DFT results

r²SCAN+rVV10 with HSE06 band edges predicts that a phosphorus antisite on the selenium site in AgIn2PSe2 [I-4m2] has an emission FWHM at 300 K for hole capture in charge state -1 of 0.22 eV.

r²SCAN+rVV10 with HSE06 band edges predicts that a magnesium substitutional on gallium in BiIn2GaS6 [P2_1/m] has a N_unpaired (q = 0) of 1 and a N_unpaired (q = -1) of 0.00.

r²SCAN+U gives gamma-MnO2 [C2/m] (at 600 K) a cutoff frequency for 50% of the phonon heat transport of 129 cm⁻¹ and a cutoff frequency for 90% of the phonon heat transport of 307 cm⁻¹.

r²SCAN+rVV10 gives Ba2InSb2 [Cmc2_1] a Ba 5p orbital occupancy per atom of 6.0, a mean energy of the filled barium 5p states measured from the Fermi level of -14.35 eV, an In 5s orbital occupancy per atom of 1.4, a mean energy of the filled indium 5s states measured from the Fermi level of -5.69 eV, an In 5p orbital occupancy per atom of 2.1 and a Sb 5s orbital occupancy per atom of 1.7.

r²SCAN+rVV10 predicts that Cs2CdNp3S8 [Cm] has a cohesive energy of 4.61 eV/atom, a crystal density of 4.82 g/cm3 and a formation enthalpy with spin-orbit coupling of -1.606 eV/atom.

r²SCAN with spin–orbit coupling predicts that YAuSn [P6_3mc] (remark: The undoped crystal's own electrons and holes change the coefficient by 10 μV/K or more up to 10²⁰ per cm³ at 300 K, up to 10²⁰ at 600 K and up to 10²⁰ at 900 K, and the second set's often at heavier doping and lower temperature too. Those values, of which some even have their sign reversed, hang on the overlap, and on giving electrons and holes the same relaxation time. r2SCAN can close a real gap. HSE06 gives these bands no gap) has an undoped conductivity σ divided by scattering time τ at 300 K of 43 ×10¹⁸ per Ω m s, an undoped conductivity σ divided by scattering time τ at 600 K of 45 ×10¹⁸ per Ω m s and an undoped conductivity σ divided by scattering time τ at 900 K of 49 ×10¹⁸ per Ω m s.

DFT (r2SCAN) gives Mg2Zn2S3Te [P3m1] a theoretical band gap Eg of 0.7 eV.

DFT (r2SCAN) gives Rb2O2 [Cmce] a minimum O–O interatomic distance of 1.50 Å and a shortest Rb–O bond length of 2.81 Å.

DFT (r2SCAN) gives AgAuIn2O4 [P-6m2] (at 600 K) a cubic anharmonic force as a percentage of the harmonic force at classical thermal displacements of 26, a 4ph percentage of the scattering rate of heat-carrying modes of 20 and a 100 × κC/(κP + κC) of 3.

DFT (r2SCAN) predicts that Nd2O2S [P-3m1] has a specific isochoric heat capacity cv at T = 298 K of 0.305 kJ/(kg K).

DFT (r2SCAN) predicts that Pd2Ag3Au4 [C2/m] has a formation energy of -0.1 eV/atom.

r²SCAN with spin–orbit coupling gives HfS3 [Cmcm] (remark: The undoped crystal's own electrons and holes change the coefficient by 10 μV/K or more up to 10¹⁸ per cm³ at 900 K, and the second set's often at heavier doping and lower temperature too. Those values hang on the gap, and on giving electrons and holes the same relaxation time. r2SCAN usually makes a gap too narrow. HSE06 gives these bands a gap of 1.79 eV) a ratio of a-axis electrical conductivity to relaxation time at 600 K without doping of 2.3e-05 ×10¹⁸ per Ω m s, a ratio of a-axis electrical conductivity to relaxation time at 900 K without doping of 0.0031 ×10¹⁸ per Ω m s, a relaxation-time-normalized electrical conductivity of the undoped crystal parallel to the b axis at 600 K of 3.9e-06 ×10¹⁸ per Ω m s, a relaxation-time-normalized electrical conductivity of the undoped crystal parallel to the b axis at 900 K of 0.00032 ×10¹⁸ per Ω m s, a σc/τ (undoped, 600 K) of 7.3e-05 ×10¹⁸ per Ω m s and a σc/τ (undoped, 900 K) of 0.0083 ×10¹⁸ per Ω m s.

DFT (r2SCAN) predicts that K2Na2P4O12·2H2O [P-1] has a band gap pressure coefficient of 120 meV/GPa, a theoretical band gap volume deformation potential of -3.26 eV, a theoretical aV (lowest direct gap) of -3.41 eV and a bulk modulus under hydrostatic loading of 27.2 GPa.

DFT (r2SCAN) predicts that Na6TeO6 [R-3] has a Te 5s orbital occupancy per atom of 0.7, a centroid of the occupied Te 5s PDOS (E_VBM = 0) of -8.48 eV, a Te 5p orbital occupancy per atom of 1.3, a centroid of the occupied Te 5p PDOS (E_VBM = 0) of -4.32 eV, an O 2p orbital occupancy per atom of 5.2 and a centroid of the occupied O 2p PDOS (E_VBM = 0) of -1.42 eV.

DFT (r2SCAN) gives Sr2PtZn3 [Fmmm] a Sr 4d PDOS at EF (states/eV/Sr atom) of 0.53, a Pt 5d PDOS at EF (states/eV/Pt atom) of 0.15 and a Zn 3d PDOS at EF (states/eV/Zn atom) of 0.006.

r²SCAN with HSE06 band edges gives a sulfur antisite on the silicon site in Cu2SiS3 [Cmc2_1] (in the growth that favours it most) an E_f(q = -2, EF = E_VBM) of 6.42 eV.

DFT (r2SCAN) gives VMoCrMn [F-43m] a theoretical band gap Eg of 0.0 eV.

DFT (r2SCAN) gives Zn8AlGa [C2/m] (-1% biaxial strain in the (001) plane) an electronic DOS in a window of about ±0.2 eV centered on the Fermi energy of 0.275 states/eV per atom and a mean biaxial stress (tension positive) of -1.412 GPa.

DFT (r2SCAN) predicts that Zr5CuIn4 [P4/mmm] has a ρ × λ (worst axis) of 50.0 ×10⁻¹⁶ Ω m².

hybrid DFT (HSE06) gives a (100)-oriented surface of Ba2HgSb2 [Cmc2_1] (4.9 Å film) a surface IP of 3.0 eV.

r²SCAN+rVV10 predicts that CaPo [Fm-3m] has a mean Ca on-site force constant of 56 N/m and a mean Po on-site force constant of 67 N/m.

r²SCAN+rVV10 gives CaNbRh [P4/nmm] a Nb 4d orbital occupancy per atom of 4.1, a mean energy of the filled niobium 4d states measured from the Fermi level of -2.75 eV, a Rh 4d orbital occupancy per atom of 8.4 and a mean energy of the filled rhodium 4d states measured from the Fermi level of -3.04 eV.

r²SCAN+U gives SrTiO2 [I4/mmm] a volume of 15 Å3/atom.

DFT (r2SCAN) gives FeGeAsO [Pmc21] a volume of 18 Å3/atom.